Computed values

crystal, space group, case, functional, calculated widest gap near the Fermi level [eV], calculated gap between filled and empty levels [eV], experiment
zinc-blende gallium mononitride, -, -, EV93, 2.053, 2.053, "band gap = 3.27 eV (zincblende, direct)"
chalcopyrite ZnSiP2, I-42d, "Hg substituting for Zn, 1 in 10", DFT (LDA), 1.211, 1.211, "undoped ZnSiP2 (chalcopyrite, I-42d): band gap = 2.07 eV (298 K, pseudodirect, possibly indirect)"
orthorhombic Zr2TiGeO8, Cmm2, -, LAK, 2.838, 2.838, -